With r2SCAN+rVV10, we obtain for triclinic C5H10Cl4N3O2P3 [P-1, triclinic] a formation energy relative to the convex hull of 175 meV/atom, a crystal binding energy relative to isolated atoms of 4.15 eV per atom and a calculated density of 1.82 g/cm³.
Calculations on Ho2UN4 [Pbam] with r²SCAN (remark: 4f levels left out) yield a formation energy relative to the convex hull of 0.0 meV/atom and a calculated density of 10.63 g/cm³.
With r²SCAN, we obtain for orthorhombic K1 O2 [Immm, orthorhombic] a formation energy relative to the convex hull of 0.0 meV/atom, a crystal binding energy relative to isolated atoms of 3.12 eV per atom and a calculated density of 2.34 g/cm³. Experiment gives K1 O2 (I4/mmm) a density of 2.14 g/cm³ (calculated from lattice constants, X-ray).
With r2SCAN+U, we obtain for T′-Pr2CuO4 [I4/mmm] (remark: 4f levels left out) a formation energy relative to the convex hull of 0.0 meV/atom, a calculated density of 6.91 g/cm³ and a total magnetic moment μ_tot excluding 4f electrons of 0.00 μB per formula unit.
Calculations on orthorhombic Cl1 O8 Se2 Y3 [Pnma, orthorhombic] with r²SCAN yield a formation energy relative to the convex hull of 0.0 meV/atom, a crystal binding energy relative to isolated atoms of 5.55 eV per atom and a calculated density of 4.40 g/cm³.
Calculations on trigonal Al1 F6 Ga1 Mg1 [P312, trigonal] with r²SCAN yield a formation energy relative to the convex hull of 123 meV/atom, a crystal binding energy relative to isolated atoms of 4.80 eV per atom and a calculated density of 3.08 g/cm³.
Calculations on rhombohedral Ag1 Na3 Np3 S8 [R-3m, rhombohedral] with r²SCAN yield a formation energy relative to the convex hull of 69 meV/atom, a crystal binding energy relative to isolated atoms of 4.41 eV per atom, a calculated density of 5.30 g/cm³ and an E_form (SOC) of -1.550 eV per atom.
Calculations on trigonal Ba3 H12 Ir2 [P-3m1, trigonal] with r²SCAN yield a formation energy relative to the convex hull of 0.0 meV/atom, a crystal binding energy relative to isolated atoms of 3.52 eV per atom, a calculated density of 5.81 g/cm³ and an E_form (SOC) of -0.674 eV per atom.